With r2SCAN with HSE06 band edges, we obtain for H_{i} in Al5As3S3 in Pmm2 (growth conditions giving the lowest defect formation energy) (remark: further charges may be stable) a defect formation energy E^f for a mid-gap Fermi level of 1.12 eV.

Calculations on Zn_{Ga} in GaZn2PN4 in I-4 (at the chemical potentials of the host's decomposition phases) with r2SCAN with HSE06 band edges (remark: further charges may be stable) yield a defect formation energy E^f for a mid-gap Fermi level of 0.92 eV.

Calculations on Li_{Hg} in Hg2P2O7·2H2O in P-1 (2i site at (0.19, 0.23, 0.02), in equilibrium with the host's decomposition products) with r2SCAN with HSE06 band edges (remark: further charges may be stable) yield a defect formation energy E^f for a mid-gap Fermi level of 0.93 eV.

Calculations on Li_{Cd} in InCd2AgSe4 in I-42m (growth conditions giving the lowest defect formation energy) with r2SCAN+rVV10 with HSE06 band edges yield a defect formation energy E^f for a mid-gap Fermi level of 0.45 eV.

With r2SCAN with HSE06 band edges, we obtain for Cd_{S} in BeCd4S5 in I-4 (8g position, fractional coordinates 0.08, 0.82, 0.79, growth environment where the defect forms most readily) a defect formation energy E^f for a mid-gap Fermi level of 1.39 eV.

Calculations on Li on Mg's site in BaCaMgSbP in Cmc21 (in the growth that favours it most) with r2SCAN+rVV10 with HSE06 band edges yield a defect formation energy E^f for a mid-gap Fermi level of 0.44 eV.

With r2SCAN with HSE06 band edges, we obtain for N_{O} in palmierite-type Ba3P2O8 (Wyckoff position 18h (0.15, 0.85, 0.57), at the chemical potential limit most favourable to the defect) a defect formation energy E^f for a mid-gap Fermi level of 1.25 eV.

Calculations on Se on P's site in CaGa2P2 in P63/mmc (in the growth that favours it most) with r2SCAN with HSE06 band edges (remark: further charges may be stable) yield a defect formation energy E^f for a mid-gap Fermi level of 1.96 eV.

With r2SCAN+rVV10 with HSE06 band edges, we obtain for Sb_{Sn} in Sn2Mg2As3P in C2 (growth conditions giving the lowest defect formation energy) a defect formation energy E^f for a mid-gap Fermi level of 0.93 eV.

With r2SCAN+rVV10 with HSE06 band edges, we obtain for S_{N} in C10H8N6Se2Zn in Cmce (8f (0, 0.1, 0.86), at equilibrium with the competing phases the host would decompose into) a defect formation energy E^f for a mid-gap Fermi level of 1.80 eV.

Calculations on Tm on Sr's site in K2SrP4O12 in I-4 (in the growth that favours it most) with r2SCAN with HSE06 band edges (remark: further charges may be stable) yield a defect formation energy E^f for a mid-gap Fermi level of 0.05 eV.

With r2SCAN with HSE06 band edges, we obtain for Mg_{Al} in VAlO4 in C2/m (growth conditions giving the lowest defect formation energy) a defect formation energy E^f for a mid-gap Fermi level of 1.52 eV.

Calculations on Er on Y's site in Y6WO12 in R-3 (in the growth that favours it most) with r2SCAN with HSE06 band edges (remark: further charges may be stable) yield a defect formation energy E^f for a mid-gap Fermi level of 0.10 eV.

With r2SCAN with HSE06 band edges, we obtain for N_{O} in In6PtGe2O9 in Fm-3m (32f site at (0.35, 0.35, 0.35), most favorable growth conditions for the defect) a defect formation energy E^f for a mid-gap Fermi level of 1.36 eV.

With r2SCAN with HSE06 band edges, we obtain for F on Se's site in ZnAlPSe in R3m (in the growth that favours it most) a defect formation energy E^f for a mid-gap Fermi level of 1.66 eV.

Calculations on Al_{Be} in BeGeP2 in I-42d (growth conditions giving the lowest defect formation energy) with r2SCAN with HSE06 band edges (remark: further charges may be stable) yield a defect formation energy E^f for a mid-gap Fermi level of 0.26 eV.